| Compound | Space group | Functional | Remark | Result |
|---|---|---|---|---|
| Al3B3P4As2 | P3m1, trigonal | GGA-PBEsol | - | cell volume V 198.2 Å³; number of formula units Z 1; volume per atom 16.52 Å³ |
| MgInAlO4 | R3m, rhombohedral | r²SCAN | - | conventional cell volume (hexagonal axes, 21 atoms) 233.8 Å³ |
| NaTl2InCl4 | P2/m | r2SCAN+rVV10 | - | unit cell volume (Z = 1) 235.1 Å³ |
| Zr5TaIr2 | P-4m2 | BEEF-vdW | - | unit cell volume (8 atoms) 155.9 Å³ |
| MoSi2-type Au2Al | - | r²SCAN | - | unit cell volume (6 atoms) 99.33 Å³ |
| Sc3AlIn2N6 | C2/m, monoclinic | MACE-MPA-0 (machine-learned potential) | - | unit-cell volume (Z = 2) 274.7 Å³; volume per atom 11.44 Å³ |
| AsSbSe2Te | R3m, rhombohedral | optB88-vdW | - | unit cell volume (hexagonal axes) 409.8 Å³; number of formula units Z 3 |
| InC6 | P6/mmm | PET-OMat-S (machine-learned potential) | - | volume of the conventional unit cell (7 atoms) 120.3 Å³ |
| Y3Co2B2N3 | I4/mmm, tetragonal | r²SCAN | - | unit-cell volume 238.0 Å³; number of atoms in the cell 20 |
| Na3PbTi2(CN2)6 | P-31m, trigonal | r²SCAN | - | conventional cell volume (Z = 1) 304.8 Å³ |
| MgPdAgSn | F-43m | r²SCAN | - | volume of the conventional unit cell (16 atoms) 285.1 Å³ |
| KAgCd | Imma, orthorhombic | r²SCAN | - | unit cell volume 320.5 Å³; number of atoms in the cell 12 |
| GeO2N | P2/m, monoclinic | r2SCAN+rVV10 | - | cell volume 102.9 Å³; number of formula units Z 2 |
| Cl | Cmce | r2SCAN+D3(BJ) | doubtful | cell volume V 208.0 Å³; number of atoms in the cell 8; volume per atom 26.00 Å³ |
| NaGd3GeS7 | P63, hexagonal | PBE+U | - | unit cell volume (Z = 2) 516.2 Å³; volume per atom 21.51 Å³ |
| Sn4CGe3 | Amm2, orthorhombic | PET-OMat-S (machine-learned potential) | - | unit cell volume (Z = 2) 420.9 Å³; volume per atom 26.31 Å³ |
| ZrCu3Al2 | P6/mmm, hexagonal | r²SCAN | - | conventional cell volume (6 atoms) 87.90 Å³ |
| ordered Si0.5Sn0.5 | P63mc, hexagonal | r²SCAN | - | volume of the conventional unit cell 108.7 Å³; number of atoms in the cell 4; volume per atom 27.18 Å³ |
| NiPd8Ag2 | C2/m | r²SCAN | - | unit cell volume (22 atoms) 331.1 Å³ |
| ErOBr | P4/nmm, tetragonal | HSE06+D3 | - | unit cell volume (6 atoms) 113.1 Å³ |
| MgNiGa6 | R-3m, rhombohedral | r²SCAN | - | conventional cell volume (hexagonal axes) 425.8 Å³; number of formula units Z 3; volume per atom 17.74 Å³ |
| magnetite (Fe3O4) | Fd-3m | r2SCAN+U | - | unit cell volume 601.4 Å³; number of atoms in the cell 56 |
| Cu3ScS4 | Cmmm | N12 | - | cell volume V 242.2 Å³; number of formula units Z 2 |
| Fr2BiF6 | P-3m1, trigonal | PET-MAD-S 1.6 (machine-learned potential) | - | volume of the conventional unit cell 178.1 Å³; number of atoms in the cell 9 |
| Fe4Al3Ge | P4/mmm, tetragonal | PET-OMat-S (machine-learned potential) | - | unit-cell volume (Z = 1) 94.97 Å³ |
| YRh3C | Pm-3m, cubic | MACE-MPA-0 (machine-learned potential) | - | unit-cell volume (5 atoms) 72.33 Å³ |
| LuAgSe2 | P2/m, monoclinic | GGA-PBEsol | - | unit cell volume (Z = 2) 194.7 Å³ |
| Cu5S4Te | R3m, rhombohedral | HSE | - | unit cell volume (hexagonal axes) 562.1 Å³; number of formula units Z 3; volume per atom 18.74 Å³ |
| CoSiN2 | P63/mmc | r²SCAN | - | unit cell volume (Z = 2) 75.89 Å³; volume per atom 9.486 Å³ |
| Li10Hg2S7 | Cm, monoclinic | r²SCAN | - | unit cell volume (Z = 2) 676.0 Å³ |
| La4CoBi2 | Cmmm, orthorhombic | BEEF-vdW | - | conventional cell volume 442.6 Å³; number of atoms in the cell 14 |
| NpAuPb | F-43m, cubic | r²SCAN | - | unit-cell volume (Z = 4) 331.7 Å³; volume per atom 27.64 Å³ |